r2SCAN+rVV10 gives orthorhombic C2H5Li2NO6S in Pna21 a layer exfoliation energy of 43.8 meV/Å^2, a per-atom exfoliation energy of 48 meV atom⁻¹, an interlayer binding energy without relaxation of the isolated layer of 78.1 meV/Å^2 and a depth of the monolayer valence band maximum below the vacuum level of 5.76 eV.

r2SCAN+rVV10 predicts that orthorhombic PbCN2 in Pnma has a layer exfoliation energy of 25.8 meV/Å^2, a per-atom exfoliation energy of 68 meV atom⁻¹ and a depth of the monolayer valence band maximum below the vacuum level of 4.65 eV.

r2SCAN+rVV10 gives 3R-NbS2 in R3m a layer exfoliation energy of 22.3 meV/Å^2 and an exfoliation energy per unit area without the van der Waals term of 4.6 meV/Å^2.

r2SCAN+rVV10 predicts that Mg2Al2Se4S in P-3m1 has a layer exfoliation energy of 15.0 meV/Å^2, a per-atom exfoliation energy of 21 meV atom⁻¹, a depth of the monolayer valence band maximum below the vacuum level of 5.22 eV and an electron affinity of the monolayer of 3.00 eV.

r2SCAN+rVV10 predicts that monoclinic Zr2NbTe6 (zirconium niobium telluride) in C2/m has a layer exfoliation energy of 20.1 meV/Å^2, a per-atom exfoliation energy of 87 meV atom⁻¹, an exfoliation energy E_exf referenced to a more stable stacking sequence of 23.5 meV/Å^2, a Fermi-level DOS of the isolated layer of 0.40 per eV per atom and a work function of the layer of 4.92 eV.

r2SCAN+rVV10 predicts that rhombohedral Ga2S3 (gallium sulfide) in R-3m has a layer exfoliation energy of 17.9 meV/Å^2, a per-atom exfoliation energy of 39 meV atom⁻¹, a depth of the monolayer valence band maximum below the vacuum level of 6.88 eV and an electron affinity of the monolayer of 6.03 eV.

r2SCAN+rVV10 gives rhombohedral CmSI in R-3m a layer exfoliation energy of 12.3 meV/Å^2, a per-atom exfoliation energy of 37 meV atom⁻¹ and a depth of the monolayer valence band maximum below the vacuum level of 6.61 eV.

r2SCAN+D4 predicts that PtTe2 in P-3m1 has a layer exfoliation energy of 23.2 meV/Å^2 and an exfoliation energy per unit area without the van der Waals term of 5.97 meV/Å^2.

r2SCAN+rVV10 gives tetragonal Fe2TeSe in P4mm a layer exfoliation energy of 21.0 meV/Å^2, a per-atom exfoliation energy of 79 meV atom⁻¹, a depth of the monolayer valence band maximum below the vacuum level of 4.74 eV and an electron affinity of the monolayer of 4.57 eV.

r2SCAN+rVV10 predicts that monoclinic PaIBr in C2/m has a layer exfoliation energy of 17.0 meV/Å^2, a per-atom exfoliation energy of 68 meV atom⁻¹ and a depth of the monolayer valence band maximum below the vacuum level of 4.30 eV.

r2SCAN+rVV10 gives tetragonal CmOAt in P4/nmm a layer exfoliation energy of 17.7 meV/Å^2, a per-atom exfoliation energy of 48 meV atom⁻¹ and a depth of the monolayer valence band maximum below the vacuum level of 5.88 eV.

r2SCAN+D4 predicts that trigonal LaBr2 (lanthanum bromide) in P-3m1 has a layer exfoliation energy of 9.9 meV/Å^2.

r2SCAN+rVV10 gives rhombohedral PaHTeI in R3m a layer exfoliation energy of 20.2 meV/Å^2, a per-atom exfoliation energy of 72 meV atom⁻¹, a Fermi-level DOS of the isolated layer of 0.55 per eV per atom and a vacuum level shift ΔE_vac across the layer of 1.13 eV.

r2SCAN+rVV10 gives monoclinic USe2Cl2 in C2/m a layer exfoliation energy of 14.4 meV/Å^2, a per-atom exfoliation energy of 64 meV atom⁻¹ and a depth of the monolayer valence band maximum below the vacuum level of 5.87 eV.

r2SCAN+rVV10 gives Cu2SnBr6 in R-3 a layer exfoliation energy of 15.7 meV/Å^2.